r2SCAN meta-GGA run on YScO2(O2) [Cm, #8] (remark: signs depend on the cell's orientation) finished: piezoelectric strain coefficient d11 = 5.5 pC/N, piezoelectric strain coefficient d12 = -5.6 pC/N, piezoelectric strain coefficient d13 = 0.6 pC/N, piezoelectric strain coefficient d15 = 5.1 pC/N, piezoelectric strain coefficient d24 = -0.7 pC/N, piezoelectric strain coefficient d26 = -4.5 pC/N
r2SCAN meta-GGA run on ordered Ge0.5Si0.5O2 [I-4, #82] (remark: signs depend on the cell's orientation) finished: piezoelectric strain coefficient d14 = 3.3 pC/N, piezoelectric strain coefficient d15 = -0.3 pC/N, piezoelectric strain coefficient d31 = -1.1 pC/N, piezoelectric strain coefficient d36 = 13.1 pC/N
r2SCAN+rVV10 and r2SCAN run on ZnIn2Se2S2 [P1, #1] (remark: signs depend on the cell's orientation) finished: piezoelectric strain coefficient d21 = -0.6 pC/N, piezoelectric strain coefficient d22 = 0.6 pC/N, piezoelectric strain coefficient d23 = 0.2 pC/N, piezoelectric strain coefficient d24 = 2.3 pC/N, piezoelectric strain coefficient d25 = 7.4 pC/N, piezoelectric strain coefficient d26 = -0.3 pC/N
r2SCAN+rVV10 and r2SCAN run on Cd3ZnTe4 [P-43m] (remark: signs depend on the cell's orientation) finished: piezoelectric strain coefficient d14 = 2.9 pC/N
r2SCAN+U and HSE06 run on Fe-langasite Sr3Fe3NbSi2O14 (remark: signs depend on the cell's orientation) finished: piezoelectric strain coefficient d11 = -7.8 pC/N, piezoelectric strain coefficient d14 = -3.1 pC/N
r2SCAN+U and HSE06 run on MnP4O12 [P21] (remark: signs depend on the cell's orientation) finished: piezoelectric strain coefficient d34 = 4.0 pC/N, piezoelectric strain coefficient d36 = 0.8 pC/N
r2SCAN meta-GGA run on Ge2ON2 [Imm2, #44] (remark: signs depend on the cell's orientation) finished: piezoelectric strain coefficient d15 = 2.0 pC/N, piezoelectric strain coefficient d24 = 7.6 pC/N, piezoelectric strain coefficient d31 = -0.2 pC/N, piezoelectric strain coefficient d32 = 1.3 pC/N, piezoelectric strain coefficient d33 = -1.0 pC/N
r2SCAN meta-GGA run on CaLaMgTaO6 [Pc, #7] (remark: signs depend on the cell's orientation) finished: piezoelectric strain coefficient d11 = 1.4 pC/N, piezoelectric strain coefficient d12 = -0.9 pC/N, piezoelectric strain coefficient d13 = -0.9 pC/N, piezoelectric strain coefficient d15 = 0.7 pC/N, piezoelectric strain coefficient d24 = -0.6 pC/N, piezoelectric strain coefficient d26 = -1.3 pC/N
r2SCAN meta-GGA run on In2AlF9 [P321, #150] (remark: signs depend on the cell's orientation) finished: piezoelectric strain coefficient d11 = -3.6 pC/N, piezoelectric strain coefficient d14 = -1.3 pC/N
r2SCAN+U and HSE06 run on Be3Mn4Ge3O12Se [P-43n] (remark: signs depend on the cell's orientation) finished: piezoelectric strain coefficient d14 = 2.6 pC/N
r2SCAN+U and HSE06 run on Ni2VO3(PO4) [Cm, #8] (remark: signs depend on the cell's orientation) finished: piezoelectric strain coefficient d31 = -1.7 pC/N, piezoelectric strain coefficient d32 = -2.7 pC/N, piezoelectric strain coefficient d33 = 4.2 pC/N, piezoelectric strain coefficient d35 = 2.0 pC/N
r2SCAN+rVV10 and r2SCAN run on BiSnBS4 [P2_1, #4] (remark: signs depend on the cell's orientation) finished: piezoelectric strain coefficient d14 = 1.1 pC/N, piezoelectric strain coefficient d16 = -7.4 pC/N, piezoelectric strain coefficient d21 = -7.4 pC/N, piezoelectric strain coefficient d22 = 3.1 pC/N, piezoelectric strain coefficient d23 = -2.2 pC/N, piezoelectric strain coefficient d25 = 26.7 pC/N
r2SCAN meta-GGA run on ordered AgCd0.5Zn1.5GaS4 [P1, #1] (remark: signs depend on the cell's orientation) finished: piezoelectric strain coefficient d11 = 3.8 pC/N, piezoelectric strain coefficient d12 = -2.4 pC/N, piezoelectric strain coefficient d13 = -2.1 pC/N, piezoelectric strain coefficient d14 = 0.0 pC/N, piezoelectric strain coefficient d15 = -0.6 pC/N, piezoelectric strain coefficient d16 = -0.3 pC/N
r2SCAN meta-GGA run on ZnHfN2 [I-42d] (remark: signs depend on the cell's orientation) finished: piezoelectric strain coefficient d14 = 1.5 pC/N, piezoelectric strain coefficient d36 = -1.0 pC/N
r2SCAN meta-GGA run on Sr2Ga2SiO7 [P2_1, #4] (remark: signs depend on the cell's orientation) finished: piezoelectric strain coefficient d34 = 0.9 pC/N, piezoelectric strain coefficient d36 = 4.8 pC/N
r2SCAN+rVV10 and r2SCAN run on BaAg2GeSe2S2 [C2, #5] (remark: signs depend on the cell's orientation) finished: piezoelectric strain coefficient d34 = 1.2 pC/N, piezoelectric strain coefficient d36 = 12.8 pC/N
r2SCAN meta-GGA run on BiSiF7 [P2_1, #4] (remark: signs depend on the cell's orientation) finished: piezoelectric strain coefficient d14 = 0.1 pC/N, piezoelectric strain coefficient d16 = -5.4 pC/N, piezoelectric strain coefficient d21 = 1.4 pC/N, piezoelectric strain coefficient d22 = -10.2 pC/N, piezoelectric strain coefficient d23 = -0.6 pC/N, piezoelectric strain coefficient d25 = -4.3 pC/N
r2SCAN meta-GGA run on La3Si2O7Cl3 [P21] (remark: signs depend on the cell's orientation) finished: piezoelectric strain coefficient d14 = 2.4 pC/N, piezoelectric strain coefficient d16 = -5.0 pC/N, piezoelectric strain coefficient d21 = -0.9 pC/N, piezoelectric strain coefficient d22 = -3.1 pC/N, piezoelectric strain coefficient d23 = -1.4 pC/N, piezoelectric strain coefficient d25 = 2.2 pC/N
r2SCAN+rVV10 and r2SCAN run on ordered W0.5Mo0.5Se2 [P-6m2, #187] (remark: signs depend on the cell's orientation) finished: piezoelectric strain coefficient d22 = 0.6 pC/N
r2SCAN+rVV10 and r2SCAN run on AgInTeS [Cc] (remark: signs depend on the cell's orientation) finished: piezoelectric strain coefficient d11 = -2.4 pC/N, piezoelectric strain coefficient d12 = 1.9 pC/N, piezoelectric strain coefficient d13 = 0.8 pC/N, piezoelectric strain coefficient d15 = -11.9 pC/N, piezoelectric strain coefficient d24 = 11.5 pC/N, piezoelectric strain coefficient d26 = 7.2 pC/N
r2SCAN meta-GGA run on Tb3Au3Sb4 [I-43d, #220] (remark: signs depend on the cell's orientation) finished: piezoelectric strain coefficient d14 = -19.3 pC/N
r2SCAN+rVV10 and r2SCAN run on AgMg2AlSe4 [I-42m] (remark: signs depend on the cell's orientation) finished: piezoelectric strain coefficient d14 = -9.9 pC/N, piezoelectric strain coefficient d36 = -7.0 pC/N
r2SCAN+U and HSE06 run on ordered Ba0.25Sr0.75MnO3 [P-6m2, #187] (remark: signs depend on the cell's orientation) finished: piezoelectric strain coefficient d22 = 0.8 pC/N
r2SCAN+U and HSE06 run on MgMnO(PO4) [Cc, #9] (remark: signs depend on the cell's orientation) finished: piezoelectric strain coefficient d11 = -4.5 pC/N, piezoelectric strain coefficient d12 = 0.5 pC/N, piezoelectric strain coefficient d13 = 1.5 pC/N, piezoelectric strain coefficient d15 = 0.8 pC/N, piezoelectric strain coefficient d24 = -4.8 pC/N, piezoelectric strain coefficient d26 = 1.0 pC/N
r2SCAN+rVV10 and r2SCAN run on ordered Mg0.5Hg0.5Se [R3m, #160] (remark: signs depend on the cell's orientation) finished: piezoelectric strain coefficient d15 = 0.5 pC/N, piezoelectric strain coefficient d22 = 8.6 pC/N, piezoelectric strain coefficient d31 = 4.0 pC/N, piezoelectric strain coefficient d33 = -8.7 pC/N
r2SCAN+U and HSE06 run on TiV3O8 [Cc, #9] (remark: signs depend on the cell's orientation) finished: piezoelectric strain coefficient d31 = 0.4 pC/N, piezoelectric strain coefficient d32 = -2.1 pC/N, piezoelectric strain coefficient d33 = 2.0 pC/N, piezoelectric strain coefficient d35 = -2.1 pC/N
r2SCAN+rVV10 and r2SCAN run on Mg2ZnTe3 [Cc, #9] (remark: signs depend on the cell's orientation) finished: piezoelectric strain coefficient d11 = 1.7 pC/N, piezoelectric strain coefficient d12 = -1.8 pC/N, piezoelectric strain coefficient d13 = 0.1 pC/N, piezoelectric strain coefficient d15 = 2.1 pC/N, piezoelectric strain coefficient d24 = 2.1 pC/N, piezoelectric strain coefficient d26 = -3.3 pC/N
r2SCAN and HSE06 run on beta-MnS (remark: signs depend on the cell's orientation) finished: piezoelectric strain coefficient d14 = 5.4 pC/N
r2SCAN meta-GGA run on Sr4Zr4O11 [P1] (remark: signs depend on the cell's orientation) finished: piezoelectric strain coefficient d31 = 0.8 pC/N, piezoelectric strain coefficient d32 = 3.0 pC/N, piezoelectric strain coefficient d33 = -7.3 pC/N, piezoelectric strain coefficient d34 = -0.6 pC/N, piezoelectric strain coefficient d35 = 0.0 pC/N, piezoelectric strain coefficient d36 = -2.9 pC/N
r2SCAN meta-GGA run on Ag2BeSnS4 [I-42m, #121] (remark: signs depend on the cell's orientation) finished: piezoelectric strain coefficient d14 = 7.6 pC/N, piezoelectric strain coefficient d36 = 3.7 pC/N
r2SCAN meta-GGA run on Ti3Pd4Sb4 [I-42m, #121] (remark: signs depend on the cell's orientation) finished: piezoelectric strain coefficient d14 = -3.2 pC/N, piezoelectric strain coefficient d36 = -3.0 pC/N
r2SCAN+rVV10 and r2SCAN run on MgZnTeSe [R3m] (remark: signs depend on the cell's orientation) finished: piezoelectric strain coefficient d15 = 1.6 pC/N, piezoelectric strain coefficient d22 = 1.5 pC/N, piezoelectric strain coefficient d31 = 1.4 pC/N, piezoelectric strain coefficient d33 = -3.0 pC/N